Computed values

With r²SCAN, we obtain for the (001) MgTa₂N₄ surface (Cmcm) (outermost layer a half-occupied layer of MgN, subsurface N) an energy of occupied surface states above the valence band maximum of 0.52 eV and a direction-averaged surface stress (tensile positive) of -1.9 N/m. With r2SCAN+rVV10, we obtain for the (101) surface of C3H12NNaO8P2 (P-1) (ending in 2 H (out of H2O) over O, Na, H2O, H, O (out of H2O) and H) an energy of occupied surface states above the valence band maximum of 0.27 eV and a direction-averaged surface stress (tensile positive) of 0.0 N/m. With r²SCAN, we obtain for the (310) CdIn₂S₄ surface (Fd3̄m) (outermost layer a half-occupied layer of InS₂, subsurface S) an energy of occupied surface states above the valence band maximum of 0.62 eV and a direction-averaged surface stress (tensile positive) of 0.6 N/m. Calculations on the (001) surface of CaLa2PtO6 (P21/c) (ending in half a plane of La over O) with r²SCAN yield an energy of occupied surface states above the valence band maximum of 0.11 eV, an empty surface state depth below E_C of 0.35 eV and a direction-averaged surface stress (tensile positive) of 0.2 N/m. With r²SCAN, we obtain for the (112̄0) Sr₆CaZr(BO₃)₆ surface (R3̄) (outermost layer O, subsurface a half-occupied layer of Sr and Sr) an energy of occupied surface states above the valence band maximum of 0.42 eV and a direction-averaged surface stress (tensile positive) of 0.4 N/m. With r²SCAN, we obtain for the (100) LaSi₃N₅ surface (P2₁2₁2₁) (outermost layer La (out of La₂Si₆), subsurface N (out of 3 N), N, 2 N (out of 3 N), N, LaSi₆ (out of La₂Si₆) and N) an energy of occupied surface states above the valence band maximum of 0.22 eV, an empty surface state depth below E_C of 0.76 eV and a direction-averaged surface stress (tensile positive) of 0.7 N/m. Calculations on the (112̄0) BaSnSi₃O₉ surface (P6̄c2) (outermost layer a half-occupied layer of Si₂O₄, subsurface O) with r²SCAN yield an energy of occupied surface states above the valence band maximum of 1.85 eV, an empty surface state depth below E_C of 1.86 eV and a direction-averaged surface stress (tensile positive) of 1.2 N/m. With r2SCAN+rVV10, we obtain for the (101) Cs₂WS₄ surface (Pnma) (outermost layer Cs, subsurface 2 S and S) an energy of occupied surface states above the valence band maximum of 0.27 eV and a direction-averaged surface stress (tensile positive) of 0.0 N/m. Calculations on the (010) FeNbO₄ surface (C2/m) (outermost layer FeNbO₄, subsurface FeNbO₄) with r2SCAN+U yield an energy of occupied surface states above the valence band maximum of 0.21 eV and a direction-averaged surface stress (tensile positive) of 1.8 N/m. With r²SCAN, we obtain for the (31-1) surface of BaAl4O7 (C2/c) (ending in O (out of AlO) over half a plane of O, Al (out of AlO) and O) an energy of occupied surface states above the valence band maximum of 0.62 eV and a direction-averaged surface stress (tensile positive) of 0.9 N/m. With r²SCAN, we obtain for the (101̄) Na₂Mn(NH₂)₄ surface (P2₁/c) (outermost layer H, subsurface H (out of NaNH), NH₂ (out of NaN₃H₃), H, NaN₂H (out of NaN₃H₃), NaN (out of NaNH) and Mn) an energy of occupied surface states above the valence band maximum of 0.33 eV and a direction-averaged surface stress (tensile positive) of 0.1 N/m. Calculations on the (001) surface of Pr(HF)(BF4)2F (P21/m) (ending in 2 F (out of HF3) over B, F, F, HF (out of HF3) and F) with r²SCAN (remark: 4f levels left out) yield an energy of occupied surface states above the valence band maximum of 1.84 eV, an empty surface state depth below E_C of 0.13 eV and a direction-averaged surface stress (tensile positive) of -0.3 N/m. With r2SCAN+U, we obtain for the (010) Zr₂MoO₆ surface (P1̄) (outermost layer Zr, subsurface O) an energy of occupied surface states above the valence band maximum of 0.67 eV and a direction-averaged surface stress (tensile positive) of -0.1 N/m. With r²SCAN, we obtain for the (01-1) surface of Ca4ZrTi3Si4O20 (P-1) (ending in O over O and Ca2Si2O2) an energy of occupied surface states above the valence band maximum of 0.96 eV and a direction-averaged surface stress (tensile positive) of 1.9 N/m. With r²SCAN, we obtain for the (001) surface of CaSi2B2O8 (Pnma) (ending in CaB2O3 over 2 O) an energy of occupied surface states above the valence band maximum of 0.84 eV, an empty surface state depth below E_C of 0.19 eV and a direction-averaged surface stress (tensile positive) of -0.3 N/m. Calculations on the (01-1) surface of KGdMo2O8 (P-1) (ending in O over O and 2 O) with r²SCAN yield an energy of occupied surface states above the valence band maximum of 0.16 eV and a direction-averaged surface stress (tensile positive) of 0.5 N/m. With r²SCAN, we obtain for the (100) CoCr₂Se₄ surface (C2/m) (outermost layer Cr, subsurface Se) an energy of occupied surface states above the valence band maximum of 0.41 eV and a direction-averaged surface stress (tensile positive) of -0.3 N/m. With r2SCAN+U, we obtain for the (0001) ordered W₀.₅Mo₀.₅F₃ surface (R3̄) (outermost layer a half-occupied layer of Mo, subsurface 3 F) an energy of occupied surface states above the valence band maximum of 1.02 eV, an empty surface state depth below E_C of 1.48 eV and a direction-averaged surface stress (tensile positive) of -0.1 N/m. With r²SCAN, we obtain for the (011̄2) Ba₂CaV₂O₈ surface (R3̄m) (outermost layer O, subsurface Ba) an energy of occupied surface states above the valence band maximum of 1.17 eV and a direction-averaged surface stress (tensile positive) of 2.0 N/m. Calculations on the (101̄0) 6H-perovskite Ba₃MgSb₂O₉ surface (outermost layer Ba₂O₂ (out of Ba₂Sb₂O₂), subsurface 2 O, 2 Sb (out of Ba₂Sb₂O₂) and 4 O) with r²SCAN yield an energy of occupied surface states above the valence band maximum of 0.45 eV, an empty surface state depth below E_C of 0.16 eV and a direction-averaged surface stress (tensile positive) of 1.7 N/m. With r²SCAN, we obtain for the (100) CaLa₂O₄ surface (Pnma) (outermost layer a half-occupied layer of Ca, subsurface O) an energy of occupied surface states above the valence band maximum of 0.12 eV, an empty surface state depth below E_C of 0.40 eV and a direction-averaged surface stress (tensile positive) of 0.4 N/m. Calculations on the (010) BiScO₃ surface (C2/m) (outermost layer BiScO₃, subsurface BiScO₃) with r²SCAN yield an energy of occupied surface states above the valence band maximum of 0.17 eV and a direction-averaged surface stress (tensile positive) of -0.3 N/m. Calculations on the (001) LiYSiO₄ surface (P2₁/c) (outermost layer a half-occupied layer of O, subsurface O) with r²SCAN yield an energy of occupied surface states above the valence band maximum of 0.81 eV, an empty surface state depth below E_C of 0.38 eV and a direction-averaged surface stress (tensile positive) of -1.0 N/m. Calculations on the (021) alpha-PbO2-type GeO₂ surface (Pbcn) (outermost layer O, subsurface O and Ge) with r²SCAN yield an energy of occupied surface states above the valence band maximum of 0.32 eV and a direction-averaged surface stress (tensile positive) of 0.7 N/m.